First-principles data

CsRbIn2Cl8 (I-4) was studied in r2SCAN+rVV10, where its ⟨q_Bader⟩(Cs) equals 0.88 e, its ⟨q_Bader⟩(Rb) equals 0.88 e, its ⟨q_Bader⟩(In) equals 1.70 e and its ⟨q_Bader⟩(Cl) equals -0.65 e.
Within r2SCAN+rVV10, C₁₂H₈Br₂O (Ccc2) is found to have a ⟨q_Bader⟩(C) of 0.05 e, a ⟨q_Bader⟩(H) of 0.09 e, a ⟨q_Bader⟩(O) of -1.19 e and a ⟨q_Bader⟩(Br) of -0.08 e.
Within r2SCAN+U, Mn1 Na2 O4 Zn1 (P2/m) is found to have a ⟨q_Bader⟩(Na) of 0.86 e, a ⟨q_Bader⟩(Zn) of 1.32 e, a ⟨q_Bader⟩(Mn) of 1.97 e and a ⟨q_Bader⟩(O) of -1.25 e.
Within r2SCAN+rVV10, Cs2KBiCl6 (P21/c) is found to have a ⟨q_Bader⟩(Cs) of 0.88 e, a ⟨q_Bader⟩(K) of 0.85 e, a ⟨q_Bader⟩(Bi) of 1.77 e and a ⟨q_Bader⟩(Cl) of -0.73 e.
C14H6Cl2CuN2O8 (P-1) was studied in r2SCAN+rVV10, where its ⟨q_Bader⟩(Cu) equals 1.21 e, its ⟨q_Bader⟩(C) equals 0.32 e, its ⟨q_Bader⟩(O) equals -0.84 e, its ⟨q_Bader⟩(N) equals 0.38 e, its ⟨q_Bader⟩(H) equals 0.13 e and its ⟨q_Bader⟩(Cl) equals -0.22 e.
Within r2SCAN meta-GGA, Ni1 Ti2 Zn1 (P4mm) is found to have a ⟨q_Bader⟩(Ti) of 0.71 e, a ⟨q_Bader⟩(Ni) of -0.94 e and a ⟨q_Bader⟩(Zn) of -0.47 e.
Ta2V3C4 (C2/m) was studied in r2SCAN meta-GGA, where its ⟨q_Bader⟩(Ta) equals 1.39 e, its ⟨q_Bader⟩(V) equals 1.46 e and its ⟨q_Bader⟩(C) equals -1.79 e.
Within r2SCAN+U, CdMnTeO6 (P-31c) is found to have a ⟨q_Bader⟩(Cd) of 1.46 e, a ⟨q_Bader⟩(Mn) of 2.02 e, a ⟨q_Bader⟩(Te) of 3.42 e and a ⟨q_Bader⟩(O) of -1.15 e.
Cu1 Ga3 Rh4 (Pmmm) was studied in r2SCAN meta-GGA, where its ⟨q_Bader⟩(Rh) equals -0.56 e, its ⟨q_Bader⟩(Cu) equals 0.22 e and its ⟨q_Bader⟩(Ga) equals 0.68 e.
LaAgGa5 (P4/mmm) was studied in r2SCAN meta-GGA, where its ⟨q_Bader⟩(La) equals 1.27 e, its ⟨q_Bader⟩(Ag) equals -0.60 e and its ⟨q_Bader⟩(Ga) equals -0.13 e.
Within r2SCAN+U, Bi2CoFeO6 (P4mm) is found to have a ⟨q_Bader⟩(Bi) of 1.95 e, a ⟨q_Bader⟩(Co) of 1.65 e, a ⟨q_Bader⟩(Fe) of 1.84 e and a ⟨q_Bader⟩(O) of -1.23 e.
CsPa(AsO4)2 (P-3m1) was studied in r2SCAN meta-GGA, where its ⟨q_Bader⟩(Cs) equals 0.92 e, its ⟨q_Bader⟩(Pa) equals 3.14 e, its ⟨q_Bader⟩(As) equals 2.84 e and its ⟨q_Bader⟩(O) equals -1.22 e.
Within r2SCAN meta-GGA, B3 Ni1 W3 (Cmcm) is found to have a ⟨q_Bader⟩(W) of 0.88 e, a ⟨q_Bader⟩(Ni) of -0.28 e and a ⟨q_Bader⟩(B) of -0.79 e.
Within r2SCAN meta-GGA, In3 Mg12 Pt1 (P4/mmm) is found to have a ⟨q_Bader⟩(Mg) of 1.22 e, a ⟨q_Bader⟩(Pt) of -5.11 e and a ⟨q_Bader⟩(In) of -3.17 e.
Ba2 In1 O6 Rh1 (Fm-3m) was studied in r2SCAN meta-GGA, where its ⟨q_Bader⟩(Ba) equals 1.59 e, its ⟨q_Bader⟩(In) equals 2.01 e, its ⟨q_Bader⟩(Rh) equals 1.82 e and its ⟨q_Bader⟩(O) equals -1.17 e.
Within r2SCAN meta-GGA, Al9 Rh3 Zr2 (C2/c) is found to have a ⟨q_Bader⟩(Zr) of 1.31 e, a ⟨q_Bader⟩(Rh) of -4.59 e and a ⟨q_Bader⟩(Al) of 1.24 e.